Compound  Symmetry  Theory  Volume of the conventional unit cell (12 atoms) [Å³]
RhInSn  F-43m  r2SCAN  252.1